DFT results

When MgZnO2 (I41/amd) is calculated with DFT (r2SCAN), the volume of the unit cell is 152.2 Å³ and the number of formula units Z is 4.
When anatase O2Ti is calculated with DFT-PBE, the unit-cell volume (12 atoms) is 140.6 Å³.
We ran MACE-MPA-0 (machine-learned potential) on CuInSnTe4 (I-4) and found that its unit-cell volume (14 atoms) is 475.6 Å³ and its volume per atom is 33.97 Å³.
When Au4HfMg3 (P4/mmm) is calculated with DFT-PBEsol, the cell volume (8 atoms) is 141.7 Å³.
We ran r²SCAN+D3(BJ) on ordered In0.25Ga0.75P0.5As0.5 (P3m1) and found that its unit cell volume is 181.3 Å³ and its number of atoms in the cell is 8.
We ran DFT (LDA) on Al4CdP4Te (R3m) and found that its unit cell volume (hexagonal axes) is 664.3 Å³ and its number of atoms in the cell is 30.
When Si8V3Zr (C222) is calculated with DFT-PBEsol, the volume of the unit cell is 322.4 Å³, the number of atoms in the cell is 24 and the volume per atom is 13.43 Å³.
When Rh4SbTe7 (P3m1) is calculated with optB86b-vdW, the unit cell volume (12 atoms) is 287.9 Å³.
We ran DFT (r2SCAN) on Au3Pd2Pt4 (C2/m) and found that its unit cell volume is 572.8 Å³ and its number of formula units Z is 4.
When GeH2Br2 (C2/c) is calculated with HSE06+D3, the unit-cell volume is 1001 Å³ and the number of atoms in the cell is 40.
We ran DFT (r2SCAN) on TiWO5 (I4mm) and found that its unit cell volume is 243.9 Å³ and its number of atoms in the cell is 14.
When GeSnTm (Cmcm) is calculated with DFT (r2SCAN), the unit cell volume is 274.1 Å³ and the number of atoms in the cell is 12.
When Ba3O9RaTa2 (P-3m1) is calculated with hybrid DFT (HSE06), the unit cell volume is 259.8 Å³ and the number of atoms in the cell is 15.
We ran r²SCAN+rVV10 on Cl5CuFr3 (I4/mcm) and found that its cell volume V (Z = 4) is 1229 Å³.
When InNaTe2 (I4/mcm) is calculated with r²SCAN+rVV10, the cell volume is 493.4 Å³ and the number of formula units Z is 4.
When O32PRuSn2Zr12 (I-42m) is calculated with DFT (r2SCAN), the unit cell volume (Z = 2) is 1075 Å³.